{"formula": "LaVO3", "sg": "Imma, #74", "xc": "r²SCAN", "total magnetic moment [μB per formula unit]": 0.00}